Simulation summary

KMgBe₃F₉ (R3) by r2SCAN -> cell volume V (hexagonal axes) 593.0 Å³, number of atoms in the cell 42
ZrMoP (P-62m) by r2SCAN -> unit-cell volume (9 atoms) 143.6 Å³
Nb2Ta2CN3 (P3m1) by r2SCAN -> cell volume V (Z = 1) 88.28 Å³
CdZnSi₂AsP₃ (P1) by r2SCAN -> cell volume V 165.3 Å³, number of formula units Z 1
Lu2S3 (Pnma) by PET-OMAD-S+D3(BJ) (machine-learned potential) -> conventional cell volume 376.5 Å³, number of atoms in the cell 20
CdAl7 (P4/mmm) by r2SCAN -> volume of the conventional unit cell (8 atoms) 134.7 Å³
YNiP₂ (I4̄m2) by PBEsol -> unit-cell volume (8 atoms) 129.2 Å³, volume per atom 16.14 Å³
TaMoW₈ (P1̄) by rev-vdW-DF2 -> unit-cell volume 160.4 Å³, number of atoms in the cell 10
Zr₂Be₃Si (P6̄m2) by r2SCAN -> cell volume (Z = 1) 83.88 Å³
ZrVTe₈ (P422) by PBEsol -> unit cell volume 283.2 Å³, number of formula units Z 1
Ti₂GaSi (P6₃/mmc) by r2SCAN -> cell volume V 137.5 Å³, number of atoms in the cell 8, volume per atom 17.19 Å³
In (Im-3m) by AM05 -> cell volume V (2 atoms) 52.69 Å³